Computed values

* ZnMnO3 [R-3], at 300 K: r²SCAN+U 100 × F_cubic/F_harmonic at classical thermal displacements 14, Γ_4ph as a percentage of Γ_total for heat-carrying phonons 12, coherence contribution to lattice thermal conductivity in percent 3
* KVO2(SO4) [P2_12_12_1], at a temperature of 300 K: r2SCAN meta-GGA 100 × F_cubic/F_harmonic at classical thermal displacements 14
* MgAl2SiN4 [I-42m], at a temperature of 600 K: r2SCAN meta-GGA 100 × F_cubic/F_harmonic at classical thermal displacements 17, Γ_4ph as a percentage of Γ_total for heat-carrying phonons 5, coherence contribution to lattice thermal conductivity in percent 1
* AgAl3As2Te2 [P-4m2], at a temperature of 600 K: r²SCAN+rVV10 100 × F_cubic/F_harmonic at classical thermal displacements 26, Γ_4ph as a percentage of Γ_total for heat-carrying phonons 32, coherence contribution to lattice thermal conductivity in percent 11
* Ca2TeO5 [C2/c], at a temperature of 600 K: r2SCAN meta-GGA 100 × F_cubic/F_harmonic at classical thermal displacements 19, Γ_4ph as a percentage of Γ_total for heat-carrying phonons 12, coherence contribution to lattice thermal conductivity in percent 27
* NiCoGeO4 [Imma], at a temperature of 600 K: r²SCAN+U 100 × F_cubic/F_harmonic at classical thermal displacements 23, Γ_4ph as a percentage of Γ_total for heat-carrying phonons 8, coherence contribution to lattice thermal conductivity in percent 6
* CaB2O4 [Pbcn], at 300 K: r2SCAN meta-GGA 100 × F_cubic/F_harmonic at classical thermal displacements 13
* CaAgAs [Pnma], at 300 K: r2SCAN meta-GGA 100 × F_cubic/F_harmonic at classical thermal displacements 21, Γ_4ph as a percentage of Γ_total for heat-carrying phonons 12, coherence contribution to lattice thermal conductivity in percent 11